DFT results

Crystal & Symmetry & Method & Remark & Result \\
\hline
Cd4S2SeTe & Pmm2 & Stillinger-Weber (force field) & - & conventional cell volume 221.1 Å³; number of formula units Z 1 \\
Sr2HfTiO6 & Amm2 & PET-MAD-S 1.6 (machine-learned potential) & - & unit cell volume 262.6 Å³; number of formula units Z 2; volume per atom 13.13 Å³ \\
Zr6MnRu3Ga2O2 & R-3m & DFT (r2SCAN) & - & volume of the unit cell (hexagonal axes) 1314 Å³; number of formula units Z 6 \\
Cs2RbK2ReO6 & C2/m & DFT (r2SCAN) & - & unit-cell volume (24 atoms) 452.9 Å³ \\
HgZn7S6Se2 & P3m1 & DFT-PBEsol & - & unit cell volume (16 atoms) 331.4 Å³ \\
B1 CrN & - & MACE-MPA-0 (machine-learned potential) & not the ground state & volume of the unit cell 69.22 Å³; number of atoms in the cell 8 \\
chalcopyrite MgSiAs2 & I-42d & DFT (LDA) & - & cell volume V (16 atoms) 364.5 Å³ \\
MgSn5 & P-62m & MACE-MPA-0 (machine-learned potential) & - & unit cell volume 159.1 Å³; number of formula units Z 1; volume per atom 26.52 Å³ \\
Al7P3As2Sb2 & R3m & DFT-PBEsol & - & unit cell volume (hexagonal axes) 987.3 Å³; number of atoms in the cell 42 \\
SnTiO2S & P4/mmm & DFT (LDA) & - & cell volume 72.00 Å³; number of formula units Z 1 \\
K5LiSe3 & P-62m & DFT (r2SCAN) & - & cell volume 317.5 Å³; number of formula units Z 1 \\
Ba2Mn3P2O2 & I4/mmm & DFT (r2SCAN) & - & conventional cell volume (Z = 2) 336.8 Å³ \\